First-principles data

r²SCAN predicts that Na2CdSnSSe3 in Cm has a Debye temperature Θ_D from the average sound velocity of 145.5 K.

HISS gives Cd2YSbO6 in R3, #146 a Debye temperature Θ_D from the average sound velocity of 477.4 K.

r²SCAN gives ScGe2 in P21/m a Debye temperature Θ_D from the average sound velocity of 394.9 K.

vdW-DF-cx predicts that potassium tantalum niobium oxide (K2TaNbO6) in Fm-3m, #225 has a Debye temperature Θ_D from the average sound velocity of 647.7 K.

PBEsol+D3(BJ) predicts that KLiTlAs in R3m has a Debye temperature Θ_D from the average sound velocity of 189.0 K.

r²SCAN predicts that Zn2MgSSe2 in Imm2, #44 has a Debye temperature Θ_D from the average sound velocity of 293.1 K.

GGA-PBEsol gives Mg2SnHg3Se3Te3 in Cm a Debye temperature Θ_D from the average sound velocity of 139.2 K.

GGA-PBEsol gives TaHf2Cr4Mo intermetallic in Pmmm, #47 a Debye temperature Θ_D from the average sound velocity of 289.9 K.

GGA-PBEsol predicts that sodium bismuth sulfide (NaBiS2) in R3m, #160 has a Debye temperature Θ_D from the average sound velocity of 218.3 K.

r²SCAN predicts that Al2MgSe2S2 in C2, #5 has a Debye temperature Θ_D from the average sound velocity of 315.1 K.

r²SCAN gives PbTa2O6 in C2/m a Debye temperature Θ_D from the average sound velocity of 329.1 K.

GGA-PBEsol gives BeCaAsH in P3m1, #156 (fixed CaBePH cell) a Debye temperature Θ_D from the average sound velocity of 574.1 K.